Computed values

orthorhombic ZrTiIr (space group Imma) by PBEsol+DMFT -> Sommerfeld coefficient 6.120 mJ/(mol K²)
rhombohedral ZnTe<sub>6</sub>O<sub>13</sub> (space group R-3) by DFT-r2SCAN -> 50 K vibrational entropy 48 J/(mol K), 100 K vibrational entropy 144 J/(mol K), 200 K vibrational entropy 324 J/(mol K), 298 K vibrational entropy 470 J/(mol K), 600 K vibrational entropy 774 J/(mol K), 1000 K vibrational entropy 1018 J/(mol K)
rhombohedral Sc<sub>3</sub>GaO<sub>6</sub> (space group R-3) by DFT-r2SCAN -> average atomic volume at 300 K 11.48 A^3/atom, ρ(300 K) 4.35 g/cm3, static bulk modulus B<sub>0</sub> 189 GPa, bulk modulus (0 K) 184 GPa, bulk modulus (300 K) 182 GPa, heat capacity C<sub>p</sub> at 300 K 191 J/(mol K)
trigonal AcGaIO<sub>6</sub> (space group P312) by DFT-r2SCAN -> energy above the ground-state hull 78 meV atom⁻¹, cohesive energy (E<sub>coh</sub>) 4.49 eV/atom, density of states at the Fermi energy 0.07 per eV per atom, bare linear specific-heat coefficient γ<sub>b</sub> 1.62 mJ/(mol K²), density ρ 6.63 g/cm3, DFT+SOC formation energy -1.738 eV/atom